Simulation summary

crystal & symmetry & theory & result \\
\hline
FeMo & Pm-3m & r2SCAN & volume of the conventional unit cell 27.48 Å³; number of formula units Z 1; volume per atom 13.74 Å³ \\
PdNiGe2 & Pmn21 & PET-OMAD-S (machine-learned potential) & volume of the conventional unit cell (Z = 2) 116.6 Å³; volume per atom 14.57 Å³ \\
KNbSeBr4 & C2 & r²SCAN+rVV10 & volume of the conventional unit cell 435.8 Å³; number of atoms in the cell 14 \\
PbHoCuSe3 & Pnma & r2SCAN & volume of the conventional unit cell (24 atoms) 580.1 Å³; volume per atom 24.17 Å³ \\
AgW2O6 & Fm-3m & PBEsol & volume of the conventional unit cell 456.5 Å³; number of atoms in the cell 36; volume per atom 12.68 Å³ \\
SrDyAuTe3 & Pnma & r²SCAN+rVV10 & volume of the conventional unit cell 722.6 Å³; number of atoms in the cell 24 \\
ZrTiAg8 & C2/m & SevenNet-l3i5 (machine-learned potential) & volume of the conventional unit cell 364.1 Å³; number of formula units Z 2 \\
RuNiF6 & R-3 & r2SCAN & volume of the conventional unit cell (hexagonal axes) 288.0 Å³; number of atoms in the cell 24; volume per atom 12.00 Å³ \\
Sc5Pt2Bi & I4/mcm & r2SCAN & volume of the conventional unit cell 692.8 Å³; number of atoms in the cell 32 \\
Lu3Sc3Al2N & Fmm2 & PBEsol & volume of the conventional unit cell 726.1 Å³; number of formula units Z 4 \\
Y3NiAg2 & P4/mmm & PBEsol & volume of the conventional unit cell 128.8 Å³; number of atoms in the cell 6 \\
Ca2Pd6Te & C2/m & r2SCAN & volume of the conventional unit cell (Z = 2) 345.4 Å³ \\